{"formula": "BaBr6KPu", "sg": "P4_2nm", "xc": "r2SCAN+U", "K 3p orbital occupancy per atom": 6.0, "potassium 3p band centre (filled states only, valence band top at zero) [eV]": -12.53, "Ba 5p orbital occupancy per atom": 6.0, "barium 5p band centre (filled states only, valence band top at zero) [eV]": -12.02, "Pu 6d orbital occupancy per atom": 1.8, "Pu 5f orbital occupancy per atom": 5.2}
{"formula": "BiIn3Sn4", "sg": "Pmn2_1", "xc": "DFT (r2SCAN)", "In 5s orbital occupancy per atom": 1.3, "centre of gravity of the occupied In 5s states with respect to the Fermi energy [eV]": -4.82, "In 5p orbital occupancy per atom": 1.7, "centre of gravity of the occupied In 5p states with respect to the Fermi energy [eV]": -3.65, "Sn 5s orbital occupancy per atom": 1.5, "centre of gravity of the occupied Sn 5s states with respect to the Fermi energy [eV]": -6.91}
{"formula": "B2Na3O6Sc", "sg": "P2_1/c", "xc": "DFT (r2SCAN)", "Sc 3d orbital occupancy per atom": 1.2, "scandium 3d band centre (filled states only, valence band top at zero) [eV]": -3.49, "B 2p orbital occupancy per atom": 1.1, "boron 2p band centre (filled states only, valence band top at zero) [eV]": -4.49, "O 2p orbital occupancy per atom": 5.0, "oxygen 2p band centre (filled states only, valence band top at zero) [eV]": -2.78}
{"formula": "monoclinic Gd2O6W", "xc": "DFT (r2SCAN)", "O 2p orbital occupancy per atom": 4.8, "oxygen 2p band centre (filled states only, valence band top at zero) [eV]": -2.74}
{"formula": "LaPd2Al2", "sg": "I4/mmm", "xc": "DFT (r2SCAN)", "Al 3p orbital occupancy per atom": 2.1, "centre of gravity of the occupied Al 3p states with respect to the Fermi energy [eV]": -3.10}
{"formula": "Mg5NiPt6", "sg": "Immm", "xc": "DFT (r2SCAN)", "Ni 3d orbital occupancy per atom": 8.8, "centre of gravity of the occupied Ni 3d states with respect to the Fermi energy [eV]": -1.76, "Pt 5d orbital occupancy per atom": 9.3, "centre of gravity of the occupied Pt 5d states with respect to the Fermi energy [eV]": -3.23}
{"formula": "C10H8BrN", "sg": "P21/c", "xc": "r2SCAN+rVV10", "C 2p orbital occupancy per atom": 2.8, "carbon 2p band centre (filled states only, valence band top at zero) [eV]": -5.41, "H 1s orbital occupancy per atom": 0.6, "hydrogen 1s band centre (filled states only, valence band top at zero) [eV]": -6.73, "N 2p orbital occupancy per atom": 4.1, "nitrogen 2p band centre (filled states only, valence band top at zero) [eV]": -5.87}
{"formula": "AuRbS2SeU", "sg": "Cmcm", "xc": "r2SCAN+rVV10", "Rb 4p orbital occupancy per atom": 6.0, "rubidium 4p band centre (filled states only, valence band top at zero) [eV]": -11.39, "Au 5d orbital occupancy per atom": 9.5, "gold 5d band centre (filled states only, valence band top at zero) [eV]": -4.33, "U 6d orbital occupancy per atom": 2.4, "U 5f orbital occupancy per atom": 2.9}